Calculated properties

compound & space group & method & average effective mass of holes with the HSE06 hybrid functional [m0] \\
\hline
Cu3GeP7 & P21/m & HSE06 with spin-orbit coupling where it matters, averaged at 300 K, over all directions & 0.53 \\